Ni2ZrMg (Fm-3m); DFT-PBEsol; unit-cell volume 235.1 Å³; number of formula units Z 4; volume per atom 14.70 Å³
TaAgRb2S4 (Fddd); DFT (r2SCAN); unit-cell volume (64 atoms) 1937 Å³; volume per atom 30.27 Å³
Zn2SrF6 (P-31m); DFT (r2SCAN); unit-cell volume (Z = 1) 127.2 Å³
CrTaN2 (P-6m2); PET-OMat-S (machine-learned potential) (remark: not the ground state); unit-cell volume (4 atoms) 38.85 Å³
V3Co2NiSi3 (Amm2); DFT (r2SCAN); unit-cell volume 218.2 Å³; number of atoms in the cell 18; volume per atom 12.12 Å³
Mn5Si (R32); HISS (remark: doubtful); unit-cell volume (hexagonal axes, 18 atoms) 302.0 Å³; volume per atom 16.78 Å³
Ni4PtPd4Co4 (I4/m); DFT-PBEsol; unit-cell volume 317.3 Å³; number of formula units Z 2; volume per atom 12.20 Å³
ZrNbMo2 (P2/m); DFT-PBEsol; unit-cell volume 68.21 Å³; number of atoms in the cell 4
rutile-type ZrO2 (P42/mnm); rigid-ion Morse (force field); unit-cell volume 76.76 Å³; number of formula units Z 2
diamond-structure Pb (Fd-3m); DFT-PBEsol; unit-cell volume (8 atoms) 329.8 Å³
rhombohedral NiS; MACE-MPA-0 (machine-learned potential); unit-cell volume (hexagonal axes) 251.0 Å³; number of formula units Z 9
Sn2AuCuSb2 (P-4m2); DFT-PBEsol; unit-cell volume (Z = 1) 144.0 Å³; volume per atom 24.00 Å³
Y7AlW8O32 (P1); r2SCAN+U; unit-cell volume (Z = 1) 604.3 Å³; volume per atom 12.59 Å³
Ba2PoTe (P4/mmm); hybrid DFT (HSE06); unit-cell volume 180.1 Å³; number of atoms in the cell 4
Ni3ZnAl2 (P-3m1); DFT (r2SCAN); unit-cell volume (6 atoms) 70.14 Å³
NiCoO5P (C2/c); r2SCAN+U; unit-cell volume 337.9 Å³; number of atoms in the cell 32
PdTlTe (Pnma); DFT (r2SCAN); unit-cell volume 321.7 Å³; number of atoms in the cell 12; volume per atom 26.81 Å³
Mn8Si2B3 (Pmmn); DFT (r2SCAN); unit-cell volume 281.6 Å³; number of formula units Z 2
TaCsN2 (I-42d); PET-MAD-S 1.6+D3(BJ) (machine-learned potential); unit-cell volume (Z = 4) 334.0 Å³
Pd2LaCaAs2 (C2/m); DFT (r2SCAN); unit-cell volume 262.4 Å³; number of formula units Z 2; volume per atom 21.86 Å³
AlCd2AgS4 (Ama2); DFT-PBEsol; unit-cell volume (Z = 4) 729.3 Å³; volume per atom 22.79 Å³
InNi4Sc (Cmmm); DFT (r2SCAN); unit-cell volume (Z = 2) 171.2 Å³
Cs4CdBi2Cl12 (R-3m); DFT (r2SCAN); unit-cell volume (hexagonal axes) 1884 Å³; number of atoms in the cell 57
HfSSe (P2/m); PBE+D3(BJ); unit-cell volume (6 atoms) 137.7 Å³; volume per atom 22.94 Å³